## crystalline HfC on amorphous Al2O3 with 2 O/nm² between them
r2SCAN with HSE06 band edges results
remark: a learned potential made the glass; doubtful
Schottky barrier Φp: 2.565 eV

## Pb2Sn2SSe3 (Pmm2)
r²SCAN results
minimum optical phonon frequency ω_min at the Γ point (imaginary modes negative): -110.1 1/cm

## CaCuScSe3 (P21/m), holes
HSE06 + spin-orbit coupling results
highest power factor normalised by the relaxation time at 300 K: 10 ×10¹⁰ W/(m K² s)
highest power factor normalised by the relaxation time at 600 K: 19 ×10¹⁰ W/(m K² s)
highest power factor normalised by the relaxation time at 900 K: 25 ×10¹⁰ W/(m K² s)

## monoclinic AlPSe (C2/m), for T = 600 K
r2SCAN+rVV10 results
phononic part of the thermal conductivity: 5.3 W/mK
monoisotopic lattice thermal conductivity: 5.3 W/mK
lattice thermal conductivity at a grain size of 100 nm: 3.8 W/mK
thermal diffusivity due to phonons: 3.1 mm²/s
isochoric heat capacity Cv: 1.69 MJ/(m³ K)
heat-capacity-weighted anharmonic linewidth-to-frequency ratio in percent: 2.0

## orthorhombic CuLaSrTe₂Se (Cmcm)
r2SCAN+rVV10 results
√⟨u_a²⟩ of Cu at 298 K: 0.185 Å
u_rms(Cu) along b at 298 K: 0.128 Å
Cu c-axis RMS displacement at 298 K: 0.121 Å
√⟨u_a²⟩ of Te at 298 K: 0.097 Å
u_rms(Te) along b at 298 K: 0.097 Å
Te c-axis RMS displacement at 298 K: 0.110 Å

## Sr4CoFeO8 (Cmmm)
HSE06 results
maximum absolute site-projected moment within Fe spheres: 3.00 μB
maximum absolute site-projected moment within Co spheres: 2.92 μB
maximum absolute site-projected moment within O spheres: 0.18 μB

## monoclinic Ac₂LaCs₃Te₆ (C2/m)
r2SCAN+rVV10 results
minimum lanthanum–tellurium bond distance d_min: 3.26 Å
minimum actinium–tellurium bond distance d_min: 3.34 Å
minimum cesium–tellurium bond distance d_min: 3.82 Å

## monoclinic Ag₂NpO₁₀P₂ (C2/m)
r²SCAN results
b-axis electron effective mass: 4.8 m_e
electron effective mass along a direction 2° from [001]: 7.5 m_e
mn* at 2° to the bc-plane normal: 33 m_e